[r2SCAN] orthorhombic CoBaO2 in #74: conventional cell volume (Z = 4) = 260.2 Å³